Calculated properties

Formula  Space group  Method  Result
Sr3LaAg2Zn2  Cm  PET-MAD-S 1.6 (machine-learned potential)  conventional cell volume 480.2 Å³; number of atoms in the cell 16
Pd5Mg2Sc  #139  DFT-r2SCAN  unit cell volume (16 atoms) 250.7 Å³; volume per atom 15.67 Å³